Calculated properties

Calculations on orthorhombic Ba1 Mg7 Zn5 [Imm2] with r²SCAN yield a R(450 nm) of 77 %, a R(550 nm) of 80 %, a R(633 nm) of 79 % and a R(650 nm) of 79 %.

Calculations on Fm-3m ZrO2(110), distorted by relaxation, on Fm-3m TiC(100) with r²SCAN+rVV10 (remark: an idealized interface; this method failed its lab check) yield a high-frequency (clamped-ion) inverse interface capacitance of 3.3 m²/F and a ΔEOT in the optical (ion-clamped) limit of 1.1 Å.

Calculations on a Re(0001) contact to monolayer BiOCl with r²SCAN+rVV10 yield a work per unit area to rigidly separate the interface of 0.513 J/m², a height of the monolayer above the substrate surface of 2.67 Å, a contact work function of 5.13 eV and a VL shift on addition of the two-dimensional layer of -0.783 eV.

With r²SCAN, we obtain for orthorhombic Ag2 Ca1 F8 Hf1 [Pmmm] an electron DOS effective mass of 0.60 m₀, an electron effective density of states (Nc) at room temperature of 1.2e+19 per cm³, a splitting between the lowest and second-lowest conduction bands of 1.49 eV, a hole effective mass m_h* of 14 m₀, a density of states effective mass of holes of 14 m₀ and an effective density of states in the valence band at room temperature of 1.3e+21 per cm³.

With HSE, we obtain for a germanium–vacancy defect pair (Ge_Al–V_N) in wurtzite aluminum nitride [P63mc] (remark: Ge_Al–v_N(-4) may not be converged) a net magnetic moment of the defect with charge -4 of 0 Bohr magnetons.

With r²SCAN, we obtain for monoclinic Au2 Cu3 Sc4 [C2/m] a real part of the dielectric constant at a wavelength of 633 nm of -4.1 and an Im(ε) at 633 nm of 12.

With r²SCAN, we obtain for orthorhombic Ge1 Nb14 W1 [Cmmm] a spectral extent of optical hyperbolicity of 0.00 eV and a ⟨ε_2^inter⟩ (800–2500 nm) of 56.

Calculations on a missing gallium atom (V_Ga) in tetragonal Ga2 Se4 Te1 [I4/m] with r²SCAN+rVV10 with HSE06 band edges (remark: further charges may be stable) yield a (+1/0) level relative to the valence band maximum of 0.15 eV, a (+1/0) level's depth below the conduction band minimum of 2.05 eV, a (0/-1) level relative to the valence band maximum of 0.27 eV, a (0/-1) level's depth below the conduction band minimum of 1.93 eV, a (-1/-2) level relative to the valence band maximum of 0.52 eV and a (-1/-2) level's depth below the conduction band minimum of 1.68 eV.